- Be4Te3Se (P-4m2): AMSET without the carriers' screening of phonons (r2SCAN's bands fitted to HSE06's, with spin-orbit coupling) hole mobility at 600 K (AMSET) 76 cm²/Vs, maximum p-type power factor at 600 K from AMSET 12.8 μW/(cm K²), thermoelectric power from AMSET for 10¹⁹ holes/cm³ at 600 K 317 uV/K, peak p-type ZT at 600 K with an assumed lattice thermal conductivity 0.50, second-best-axis μp at 600 K computed with AMSET 81 cm²/Vs, 1/τ_POP (holes, pure crystal, 600 K) 41.2 per ps
- Tl2Ag2SnTe4 (Fmm2): AMSET without the carriers' screening of phonons (r2SCAN's bands fitted to HSE06's, with spin-orbit coupling) hole mobility at 600 K (AMSET) 12 cm²/Vs, maximum p-type power factor at 600 K from AMSET 4.2 μW/(cm K²), thermoelectric power from AMSET for 10¹⁹ holes/cm³ at 600 K 324 uV/K, peak p-type ZT at 600 K with an assumed lattice thermal conductivity 0.19, second-best-axis μp at 600 K computed with AMSET 5 cm²/Vs, 1/τ_POP (holes, pure crystal, 600 K) 256.0 per ps
- Be2GeSiAs4 (I-4): AMSET without the carriers' screening of phonons (r2SCAN's bands fitted to HSE06's, with spin-orbit coupling) hole mobility at 600 K (AMSET) 206 cm²/Vs, maximum p-type power factor at 600 K from AMSET 45.5 μW/(cm K²), thermoelectric power from AMSET for 10¹⁹ holes/cm³ at 600 K 366 uV/K, peak p-type ZT at 600 K with an assumed lattice thermal conductivity 1.28, second-best-axis μp at 600 K computed with AMSET 210 cm²/Vs, 1/τ_POP (holes, pure crystal, 600 K) 17.0 per ps
- 2H-gallium phosphide: AMSET without the carriers' screening of phonons (r2SCAN's bands fitted to HSE06's, with spin-orbit coupling) hole mobility at 600 K (AMSET) 67 cm²/Vs, maximum p-type power factor at 600 K from AMSET 29.2 μW/(cm K²), thermoelectric power from AMSET for 10¹⁹ holes/cm³ at 600 K 378 uV/K, peak p-type ZT at 600 K with an assumed lattice thermal conductivity 0.85, second-best-axis μp at 600 K computed with AMSET 76 cm²/Vs, 1/τ_POP (holes, pure crystal, 600 K) 37.8 per ps